Electron carriers in bulk Janus 3R-MoSeS was studied in HSE06 + SOC, where its Seebeck coefficient at 300 K (doping 1e+18 per cm³) equals -619 μV/K, its Seebeck coefficient at 300 K (doping 1e+19 per cm³) equals -422 μV/K, its Seebeck coefficient at 300 K (doping 1e+20 per cm³) equals -238 μV/K and its Seebeck coefficient at 300 K (doping 1e+21 per cm³) equals -85 μV/K.